With r2SCAN+rVV10, we obtain for Hf₂WAg (P4/mmm, tetragonal) a unit cell volume (4 atoms) of 75.16 Å³.

With r²SCAN, we obtain for ScMgSi (P6̄2m, hexagonal) a unit cell volume of 172.3 Å³, a number of atoms in the cell of 9 and a volume per atom of 19.14 Å³.

Calculations on LaAgAl3 (I4mm) with PBE yield a unit cell volume (10 atoms) of 213.0 Å³.

Calculations on CoAg2NiAl4 (I4mm) with SevenNet-l3i5 (machine-learned potential) yield a unit cell volume of 222.7 Å³ and a number of atoms in the cell of 16.

With r2SCAN+D3(BJ)-ATM, we obtain for Ra₂PdO₃ (Immm, orthorhombic) a unit cell volume of 224.4 Å³ and a number of formula units Z of 2.

Calculations on PtNiSi2 (Pmc21) with PET-OMat-S (machine-learned potential) yield a unit cell volume (8 atoms) of 109.6 Å³.

Calculations on γ-TiAl with MEAM (force field) yield a unit cell volume (Z = 1) of 33.10 Å³ and a volume per atom of 16.55 Å³.

Calculations on SnS₄ (P1̄, triclinic) with r2SCAN+rVV10 yield a unit cell volume (Z = 8) of 990.8 Å³.

With MACE-MPA-0 (machine-learned potential), we obtain for La₃Ni₃Ge₂ (Cmcm, orthorhombic) a unit cell volume (32 atoms) of 710.6 Å³ and a volume per atom of 22.21 Å³.

Calculations on SrHgO2 (R-3m) with PBEsol yield a unit cell volume (hexagonal axes) of 240.9 Å³ and a number of atoms in the cell of 12.

Calculations on In₂AlB₃N₆ (P3m1, trigonal) with r2SCAN+D3(BJ) yield a unit cell volume of 129.8 Å³ and a number of formula units Z of 1.

With r2SCAN0, we obtain for MgO₂ (Cmcm, orthorhombic) a unit cell volume (12 atoms) of 119.8 Å³.

With MACE-MPA-0 (machine-learned potential), we obtain for ScGa₂AlO₆ (R3, rhombohedral) a unit cell volume (hexagonal axes) of 303.5 Å³, a number of atoms in the cell of 30 and a volume per atom of 10.12 Å³.

Calculations on AlGa₂P₂Sb (Imm2, orthorhombic) with PET-OMat-S (machine-learned potential) yield a unit cell volume of 284.6 Å³ and a number of atoms in the cell of 12.

Calculations on InSbSe₃ (P321, trigonal) with vdW-DF-cx yield a unit cell volume (70 atoms) of 1900 Å³ and a volume per atom of 27.14 Å³.

With r2SCAN+rVV10, we obtain for MoBrF₂ (C2/m, monoclinic) a unit cell volume (Z = 4) of 299.8 Å³.

Calculations on K₂AgAsBr₆ (R3̄, rhombohedral) with r2SCAN+rVV10 yield a unit cell volume (hexagonal axes) of 904.2 Å³ and a number of formula units Z of 3.

Calculations on CsAgSe (Cmcm, orthorhombic) with PBE yield a unit cell volume of 572.6 Å³, a number of formula units Z of 4 and a volume per atom of 47.72 Å³.

With EAM (force field), we obtain for Fe5Co2Ni3 (P4/mmm) a unit cell volume of 113.6 Å³ and a number of atoms in the cell of 10.

With r²SCAN, we obtain for 21R-SiC (R3m) a unit cell volume (hexagonal axes) of 443.7 Å³ and a number of formula units Z of 21.

With PET-MAD-S 1.6 (machine-learned potential), we obtain for Sr3MoO6 (P21/c) a unit cell volume (Z = 2) of 293.6 Å³.

Calculations on Ca₄Au₂BiP (P2/m, monoclinic) with r2SCAN+D3(BJ)-ATM yield a unit cell volume (Z = 1) of 194.9 Å³.

With r2SCAN+rVV10, we obtain for NaCl-type HgPo a unit cell volume (Z = 4) of 238.5 Å³.

With PBEsol, we obtain for corundum-type Ga₂O₃ a unit cell volume (hexagonal axes) of 291.8 Å³ and a number of atoms in the cell of 30.